Q: What does r²SCAN give for CoPdCu2In [P3m1] (remark: not the ground state)?
A: The magnetic moment is 1.92 μB/formula unit.